We ran r2SCAN+U shifted to the HSE06 gap on CeHf2MoO8 (No. 65) and found that its calculated absorption onset relative to the band gap is 0.26 eV, its direct-transition absorption onset at α = 10 × 10⁴ cm⁻¹ is 2.08 eV and its ideal PCE at 0.5 μm absorber thickness (direct transitions only) is 17.8 %.
When NaCaBi (P-62m) is calculated with r2SCAN+rVV10 shifted to the HSE06 gap, the calculated absorption onset relative to the band gap is 0.29 eV, the direct-transition absorption onset at α = 10 × 10⁴ cm⁻¹ is 1.94 eV, the absorption coefficient at 589 nm from direct transitions is 13 per μm and the ideal PCE at 0.5 μm absorber thickness (direct transitions only) is 19.8 %.